Calculated properties

Q: What does r²SCAN give for As$_4$Ba$_4$Hf (P$\bar{4}$3n)?
A: The unit cell volume (72 atoms) is 2557 Å³.

Q: What does r²SCAN give for HgKRbS$_2$ (P4/nmm)?
A: The unit cell volume is 360.7 Å³, the number of formula units Z is 2 and the volume per atom is 36.07 Å³.

Q: What does r²SCAN give for Ge$_2$Mg$_3$PdY$_3$ (P$\bar{6}$2m)?
A: The unit cell volume is 195.8 Å³ and the number of atoms in the cell is 9.

Q: What does r2SCAN+U+rVV10 give for CoO$_6$PSb (P$\bar{1}$)?
A: The unit cell volume (Z = 2) is 202.5 Å³.

Q: What does r2SCAN+rVV10 give for AlDy$_2$FrO$_5$ (R32)?
A: The unit cell volume (hexagonal axes) is 3337 Å³, the number of formula units Z is 24 and the volume per atom is 15.45 Å³.

Task: estimate the MACE-MPA-0 (machine-learned potential) result for CuTi (R$\bar{3}$m).
Answer: unit cell volume (hexagonal axes) 87.00 Å³, number of atoms in the cell 6 and volume per atom 14.50 Å³

Q: What does HSE06 give for Co$_2$Fe$_2$GeSi (Pmn2$_1$)?
A: The unit cell volume is 145.1 Å³ and the number of formula units Z is 2.

Task: estimate the PBEsol result for As$_4$B$_3$In$_4$Sb$_3$ (R3m).
Answer: unit cell volume (hexagonal axes) 950.4 Å³ and number of formula units Z 3

Task: estimate the PBEsol result for HfIn (Pm$\bar{3}$m).
Answer: unit cell volume (Z = 1) 42.42 Å³

Task: estimate the PET-OMAD-S (machine-learned potential) result for S$_5$TaV (I4mm).
Answer: unit cell volume 430.7 Å³ and number of atoms in the cell 14

Task: estimate the PBEsol result for Al$_2$NiRu (Fm$\bar{3}$m).
Answer: unit cell volume 199.3 Å³ and number of formula units Z 4

Q: What does r²SCAN give for AgBrCl$_3$Na$_3$ (Pm$\bar{3}$m)?
A: The unit cell volume is 182.1 Å³ and the number of formula units Z is 1.

Q: What does r²SCAN give for HfO$_6$Si$_2$ (C2/c)?
A: The unit cell volume is 456.1 Å³, the number of formula units Z is 4 and the volume per atom is 12.67 Å³.

Q: What does LDA give for tin telluride (Pm$\bar{3}$m)?
A: The unit cell volume (Z = 1) is 53.58 Å³.

Q: What does r²SCAN give for BeGeP$_2$ (Fdd2)?
A: The unit cell volume is 558.9 Å³ and the number of atoms in the cell is 32.

Task: estimate the r²SCAN result for Pd3Sn4 (C2/m).
Answer: unit cell volume 288.3 Å³ and number of atoms in the cell 14

Task: estimate the r²SCAN result for LiScGa2Cl6 (P21/c).
Answer: unit cell volume 475.8 Å³, number of atoms in the cell 20 and volume per atom 23.79 Å³

Task: estimate the LDA result for Al$_2$GaInP$_4$ (Cm).
Answer: unit cell volume (32 atoms) 673.9 Å³ and volume per atom 21.06 Å³

Task: estimate the PBE result for Co$_8$Ge$_2$MnPr (I4$_1$/amd).
Answer: unit cell volume 632.6 Å³ and number of atoms in the cell 48

Task: estimate the r²SCAN result for Ca$_2$Ir$_2$Zn (Immm).
Answer: unit cell volume 204.2 Å³ and number of atoms in the cell 10

Q: What does MS-B86bl give for CrB-type GeY?
A: The unit cell volume is 181.9 Å³ and the number of atoms in the cell is 8.

Q: What does PBEsol give for Ag$_6$Se$_8$SnZr (Amm2)?
A: The unit cell volume is 841.3 Å³ and the number of formula units Z is 2.

Q: What does r²SCAN give for Zr27Ti26WC54 (P-1)?
A: The unit cell volume is 1254 Å³ and the number of atoms in the cell is 108.

Q: What does PET-OMat-S (machine-learned potential) give for N$_7$TiZr$_6$ (R$\bar{3}$m)?
A: The unit cell volume (hexagonal axes) is 494.9 Å³ and the number of atoms in the cell is 42.

Q: What does OFR2 give for CGa$_2$NY$_6$ (P4/mmm)?
A: The unit cell volume is 216.0 Å³ and the number of atoms in the cell is 10.

Q: What does LDA give for zinc aluminum selenide (I$\bar{4}$2m)?
A: The unit cell volume is 321.6 Å³ and the number of atoms in the cell is 14.

Q: What does EAM (force field) give for MgTi (P$\bar{6}$m2)?
A: The unit cell volume (6 atoms) is 120.2 Å³.

Task: estimate the r²SCAN result for C$_3$GaNSi$_3$ (Pm).
Answer: unit cell volume 84.16 Å³ and number of formula units Z 1

Q: What does r²SCAN give for Cu2ZnSnSe3S (P1)?
A: The unit cell volume is 177.9 Å³ and the number of atoms in the cell is 8.

Task: estimate the PBE+D3(BJ) result for MoReS$_4$ (Pm).
Answer: unit cell volume 102.1 Å³ and number of atoms in the cell 6

Task: estimate the r2SCAN+rVV10 result for KRbAu2 (Fm-3m).
Answer: unit cell volume (16 atoms) 499.0 Å³

Q: What does CHGNet 0.3.0 (machine-learned potential) give for rutile germanium dioxide?
A: The unit cell volume (Z = 2) is 58.44 Å³ and the volume per atom is 9.740 Å³.